At the non-SCC DFTB (tight binding) level, keatite (SiO₂) shows a volume of the unit cell (36 atoms) of 482.9 Å³.
According to r2SCAN meta-GGA, Y3NiHfN5 (space group P-1) has a volume of the unit cell of 509.2 Å³ and a number of atoms in the cell of 40.
According to r2SCAN meta-GGA, K₂MgSn (space group Cmcm, #63) has a volume of the unit cell (Z = 4) of 598.4 Å³ and a volume per atom of 37.40 Å³.
At the r2SCAN+rVV10 level, RuSn₂ (space group I4/mcm, #140) shows a volume of the unit cell of 232.1 Å³ and a number of formula units Z of 4.